First-principles data

Within r2SCAN, CoRuAlGe (F$\bar{4}$3m) is found to have an Im ε$_{inter}$ at ħω = 3 eV of 13 and an Im ε$_{inter}$ at ħω = 5 eV of 5.5.

V$_6$C$_2$N (P$\bar{3}$m1) was studied in r2SCAN, where its Im ε$_{inter}$ at ħω = 3 eV equals 18 and its Im ε$_{inter}$ at ħω = 5 eV equals 8.7.

La$_8$Zn$_2$Sn (C2/m) was studied in r2SCAN, where its Im ε$_{inter}$ at ħω = 0.5 eV equals 95, its Im ε$_{inter}$ at ħω = 0.75 eV equals 67, its Im ε$_{inter}$ at ħω = 1 eV equals 50, its Im ε$_{inter}$ at ħω = 1.25 eV equals 42, its Im ε$_{inter}$ at ħω = 1.5 eV equals 33 and its Im ε$_{inter}$ at ħω = 2 eV equals 21.

TiMnSi (P$\bar{6}$2m) was studied in r2SCAN, where its Im ε$_{inter}$ at ħω = 3 eV equals 15 and its Im ε$_{inter}$ at ħω = 5 eV equals 7.7.

Within r2SCAN, BaMg$_3$Au (P2$_1$/m) is found to have an Im ε$_{inter}$ at ħω = 3 eV of 5.6 and an Im ε$_{inter}$ at ħω = 5 eV of 2.5.

Within r2SCAN, Y$_3$PtAg$_2$In$_3$ (P$\bar{6}$2m) is found to have an Im ε$_{inter}$ at ħω = 0.5 eV of 31, an Im ε$_{inter}$ at ħω = 0.75 eV of 41, an Im ε$_{inter}$ at ħω = 1 eV of 27, an Im ε$_{inter}$ at ħω = 1.25 eV of 21, an Im ε$_{inter}$ at ħω = 1.5 eV of 21 and an Im ε$_{inter}$ at ħω = 2 eV of 18.

Within r2SCAN, TaNb$_5$Ru$_6$ (Cmmm) is found to have an Im ε$_{inter}$ at ħω = 0.5 eV of 41, an Im ε$_{inter}$ at ħω = 0.75 eV of 68, an Im ε$_{inter}$ at ħω = 1 eV of 43, an Im ε$_{inter}$ at ħω = 1.25 eV of 31, an Im ε$_{inter}$ at ħω = 1.5 eV of 28 and an Im ε$_{inter}$ at ħω = 2 eV of 26.

Within r2SCAN, Zr$_3$TaC$_2$N$_2$ (R$\bar{3}$m) is found to have an Im ε$_{inter}$ at ħω = 3 eV of 3.0 and an Im ε$_{inter}$ at ħω = 5 eV of 9.9.

Within r2SCAN, CsCl-type SmCd (Pm$\bar{3}$m) is found to have an Im ε$_{inter}$ at ħω = 0.5 eV of 25, an Im ε$_{inter}$ at ħω = 0.75 eV of 22, an Im ε$_{inter}$ at ħω = 1 eV of 24, an Im ε$_{inter}$ at ħω = 1.25 eV of 27, an Im ε$_{inter}$ at ħω = 1.5 eV of 19 and an Im ε$_{inter}$ at ħω = 2 eV of 16.

Within r2SCAN, Ba2Ag6ZnSn (R-3m) is found to have an Im ε$_{inter}$ at ħω = 3 eV of 6.5 and an Im ε$_{inter}$ at ħω = 5 eV of 3.8.

Ti$_2$ZnGa (Fm$\bar{3}$m) was studied in r2SCAN, where its Im ε$_{inter}$ at ħω = 3 eV equals 14 and its Im ε$_{inter}$ at ħω = 5 eV equals 6.6.

Y$_3$MgCo$_2$ (P4/mmm) was studied in r2SCAN, where its Im ε$_{inter}$ at ħω = 3 eV equals 11 and its Im ε$_{inter}$ at ħω = 5 eV equals 7.4.